First-principles data

- VLiK2P2 (Ibam): r²SCAN+rVV10 volume of the conventional unit cell (Z = 4) 540.2 Å³, volume per atom 22.51 Å³
- Ti2Ta3C3N2 (I4/mmm): r²SCAN volume of the conventional unit cell (Z = 2) 210.6 Å³
- Au3AgMg4 (Im-3m): EAM (force field) volume of the conventional unit cell 307.4 Å³, number of atoms in the cell 16
- SnGa2Ag8 (Imm2): r²SCAN volume of the conventional unit cell 397.3 Å³, number of atoms in the cell 22, volume per atom 18.06 Å³
- Th2Se5 (Pbcn): PBE0 volume of the conventional unit cell (28 atoms) 683.8 Å³
- K3PS3 (P213): r²SCAN+rVV10 volume of the conventional unit cell (Z = 4) 789.9 Å³
- PbZrBa2O6 (C2/m): HSE06 volume of the conventional unit cell (20 atoms) 301.1 Å³, volume per atom 15.05 Å³
- LaPO4 (P21/c): SCAN volume of the conventional unit cell (Z = 4) 306.5 Å³
- Y3TlO6 (R-3): HSE06 volume of the conventional unit cell (hexagonal axes) 891.0 Å³, number of formula units Z 6
- ordered TiSe1.75S0.25 (Cm): rVV10 volume of the conventional unit cell 541.3 Å³, number of atoms in the cell 24
- MnRu2Ge (Fm-3m): PBEsol volume of the conventional unit cell (Z = 4) 208.5 Å³
- Sn2La2ZnMg (Immm): PET-MAD-S 1.6 (machine-learned potential) volume of the conventional unit cell 331.2 Å³, number of formula units Z 2, volume per atom 27.60 Å³
- Cu4Ce4O4Te3S (I4mm): SevenNet-0 (machine-learned potential) volume of the conventional unit cell 598.9 Å³, number of formula units Z 2, volume per atom 18.71 Å³
- Zn3Cu2Nb (P4/mmm): PBEsol volume of the conventional unit cell (Z = 1) 80.12 Å³, volume per atom 13.35 Å³
- NaK2Cl3 (Cmmm): r²SCAN volume of the conventional unit cell 686.2 Å³, number of atoms in the cell 24, volume per atom 28.59 Å³
- AgLi3O2 (Ibam): r²SCAN volume of the conventional unit cell (24 atoms) 250.3 Å³, volume per atom 10.43 Å³